Computed values

With r²SCAN+rVV10 shifted to the HSE06 gap, we obtain for C28H18N4O2 (P-1, No. 2) a calculated onset–gap separation (E_onset − E_gap) of 0.12 eV, an absorption threshold for vertical transitions at α = 10 μm⁻¹ of 2.11 eV and a limiting efficiency of a 0.5-micrometre-thick solar cell based on the direct absorption spectrum of 16.4 %.
With LDA, we obtain for ordered GaTe0.5S0.5 (P4/mmm, No. 123) (remark: doubtful) an avg. Fermi velocity vF of 9.103 10⁵ m/s.
With r²SCAN+U, we obtain for Br8K2NpSn (P2/m, No. 10) a Np spin moment magnitude (with SOC) of 2.85 μ_B and a total spin magnetization with SOC of 2.88 μB per formula unit.
Calculations on C11H12ClNO4 (P-1, No. 2) with r²SCAN+rVV10 yield a 44 component of the elastic stiffness tensor in Voigt notation of 11.1 GPa, a 55 component of the elastic stiffness tensor in Voigt notation of 5.9 GPa, a 66 component of the elastic stiffness tensor in Voigt notation of 4.5 GPa, a 14 component of the elastic stiffness tensor in Voigt notation of 1.8 GPa, a 15 component of the elastic stiffness tensor in Voigt notation of 1.5 GPa and a 16 component of the elastic stiffness tensor in Voigt notation of -1.1 GPa.
With r2SCAN, we obtain for the (100) surface of TiMnIrGe (F-43m) (ending in half a plane of MnIr over TiGe, from the bulk band edges) a surface EA of 3.17 eV.
Calculations on ordered Mg0.5Cd0.5SnAs2 (I-4, No. 82) with HSE06 + spin-orbit coupling yield an undoped Seebeck coefficient at 600 K of -498 uV/K and an undoped Seebeck coefficient at 900 K of -321 uV/K.
With r2SCAN, we obtain for Zn2Ga8Sn (Cmmm) a Sn 5s orbital occupancy per atom of 1.5, a DOS-weighted average of E − EF over occupied Sn 5s states of -6.18 eV, a Sn 5p orbital occupancy per atom of 2.0 and a DOS-weighted average of E − EF over occupied Sn 5p states of -3.64 eV.
With r²SCAN+rVV10 shifted to the HSE06 gap, we obtain for Cl7In2Mg2Tl (C2/m, No. 12) an absorption threshold for vertical transitions at α = 1 μm⁻¹ of 4.06 eV, a calculated onset–gap separation (E_onset − E_gap) of 0.06 eV, an absorption threshold for vertical transitions at α = 10 μm⁻¹ of 4.37 eV, a direct absorption coefficient at 589 nm of 0.00 per μm and a limiting efficiency of a 0.5-micrometre-thick solar cell based on the direct absorption spectrum of 0.0 %.
Calculations on electron transport in AgAl3As2Te2 (P-4m2, No. 115) with r²SCAN + spin-orbit coupling (remark: The undoped crystal's own electrons and holes change the coefficient by 10 μV/K or more up to 10¹⁸ per cm³ at 900 K, and the second set's often at heavier doping and lower temperature too. Those values hang on the gap, and on giving electrons and holes the same relaxation time. r2SCAN usually makes a gap too narrow. HSE06 gives these bands a gap of 1.46 eV) yield a S at carrier concentration 1e+18 cm⁻³ and T = 900 K of -559 uV/K, a S at carrier concentration 1e+19 cm⁻³ and T = 900 K of -381 uV/K, a S at carrier concentration 1e+20 cm⁻³ and T = 900 K of -203 uV/K and a S at carrier concentration 1e+21 cm⁻³ and T = 900 K of -115 uV/K.
Calculations on Na6Co(SO4)4·4H2O (P-1, No. 2) with r²SCAN+U yield a heat of formation of -1.69 eV per atom.
Calculations on electron transport in roquesite (CuInS2) with HSE06 + spin-orbit coupling yield a S at carrier concentration 1e+18 cm⁻³ and T = 300 K of -250 uV/K, a S at carrier concentration 1e+19 cm⁻³ and T = 300 K of -93 uV/K and a S at carrier concentration 1e+20 cm⁻³ and T = 300 K of -27 uV/K.
With r2SCAN, we obtain for Chevrel-phase Mo6NdS8 a Nd 5d orbital occupancy per atom of 1.7, a Mo 4d orbital occupancy per atom of 5.2, a DOS-weighted average of E − EF over occupied Mo 4d states of -2.62 eV, a S 3p orbital occupancy per atom of 4.5 and a DOS-weighted average of E − EF over occupied S 3p states of -3.92 eV.